First-principles data

1. NiAs-type platinum monobismuthide: MACE-MPA-0 (machine-learned potential) conventional cell volume (4 atoms) 94.50 Å³, volume per atom 23.62 Å³
2. tetragonal ordered Ta0.25Nb0.75 in P4/nmm, tetragonal: r2SCAN+rVV10+SOC conventional cell volume (8 atoms) 142.9 Å³
3. orthorhombic Ni2 Pt1 in Immm, orthorhombic: PET-OMat-S (machine-learned potential) conventional cell volume 75.27 Å³, number of formula units Z 2
4. rhombohedral Ba1 S3 Sn1 in R3m, rhombohedral: PBE conventional cell volume (hexagonal axes, 15 atoms) 399.4 Å³